{"formula": "Dion–Jacobson rubidium lanthanum tantalate", "xc": "r2SCAN", "ε(0)": 39.3}